Simulation summary

| Crystal | Space group | Case | Theory | Result |
|---|---|---|---|---|
| MgCaBaAsP | Cmc2₁ | - | HSE06+SOC | intrinsic S_aa(600 K) -891 μV/K; intrinsic S_aa(900 K) -638 μV/K; undoped b-axis Seebeck coefficient at 600 K -456 μV/K; undoped b-axis Seebeck coefficient at 900 K -371 μV/K; thermopower S (undoped, c direction, 600 K) 640 μV/K; thermopower S (undoped, c direction, 900 K) 441 μV/K |
| Hg3ZrS2Cl6 | P-3m1 | - | r2SCAN+rVV10 | mean net atomic charge of Hg from Bader analysis 0.71 e; mean net atomic charge of Zr from Bader analysis 2.45 e; mean net atomic charge of S from Bader analysis -0.36 e; mean net atomic charge of Cl from Bader analysis -0.65 e |
| HgBeS2 | Pna21 | holes | HSE06+SOC | Seebeck coefficient S at T = 900 K and doping concentration 1e+18 cm⁻³ 719 μV/K; Seebeck coefficient S at T = 900 K and doping concentration 1e+19 cm⁻³ 521 μV/K; Seebeck coefficient S at T = 900 K and doping concentration 1e+20 cm⁻³ 326 μV/K; Seebeck coefficient S at T = 900 K and doping concentration 1e+21 cm⁻³ 152 μV/K |
| 6H-MoCr₂Ba₃O₉ | - | for T = 600 K | r2SCAN+U | lattice thermal conductivity (k_L) 3.3 W/m-K; phonon thermal conductivity of the isotopically pure crystal 3.3 W/m-K; phonon thermal conductivity κ_ph in grains of size 100 nm 2.5 W/m-K; lattice thermal diffusivity α_L 1.1 mm²/s; heat capacity at constant volume (C_v) 2.95 MJ/(m³ K); anharmonic phonon linewidth as a percentage of phonon frequency (weighted by heat capacity) 2.9 |
| Al₅Ga₄Zn | Pmmm | - | DFT-r2SCAN | imaginary part of the interband dielectric function at 3 eV 5.2; imaginary part of the interband dielectric function at 5 eV 0.98 |
| Li4Dy3TmTe8 | R-3m | - | r2SCAN+rVV10 | electron band mass 0.42 m_e |
| HgNa₂GeO₄ | Pmn2₁ | - | DFT-r2SCAN | m_h* along c 6.5 m_e; m_h* along a 6.6 m_e; m_h* along b 35 m_e |
| ThTl₂I₄Br₂ | C2/m | - | r2SCAN+rVV10 | Br quadrupolar coupling magnitude 19.6 MHz; highest zero-field quadrupole resonance frequency of the Br nuclei 9.99 MHz |